Calculated properties

- NiTaO4 (I41md), double counting: following, bands: r2scan, kelvin: 600, wavelength: 633: r²SCAN+DMFT at 600 K with a U on the anions 633 nm optical reflectivity within DMFT 14 %, DMFT absorption coefficient at 633 nm 5.3 per μm, DMFT absorption onset (α = 5 μm⁻¹) in the insulating state 0.5 eV, fraction of incident solar energy absorbed by the 200 nm insulating layer in DMFT 77 %
- Ba₅Re₃O₁₅F (P6₃cm): HSE06 calculated band gap 4.07 eV
- CaHoCuSe2S (Cmcm): r²SCAN shifted to the HSE06 gap (remark: 4f levels left out) calculated E_onset − Eg 0.76 eV, energy at which direct absorption first reaches 10 per micrometre 3.55 eV, direct contribution to the absorption coefficient at 589 nm 0.00 per μm, photovoltaic efficiency limit of a 0.5 μm film from direct optical transitions 8.8 %
- yttrium ruthenium gallium carbide Y₂RuGaC (P4/mmm): r²SCAN G 59.5 GPa, Young's modulus 153 GPa, negative ratio of transverse to axial strain 0.28, crystallographic density Dx 6.32 g/cm³, bulk modulus 111 GPa, universal anisotropic index 1.5